Simulation summary

When CsCeCrO4 (space group Imma, No. 74) is calculated with r²SCAN+U, the Curie temp. is 31 K, the T_ord (mean field) is 46 K, the Weiss temperature θW is 46 K, the magnon bandwidth W is 16 meV, the spin-wave stiffness coefficient is 30 meV Å² and the exchange stiffness A is 0.32 pJ/m.
We ran r²SCAN on Tl2MgRh3F12 (space group R-3m) and found that its Curie temp. is 80 K, its T_ord (mean field) is 192 K, its Weiss temperature θW is 192 K and its magnon bandwidth W is 481 meV.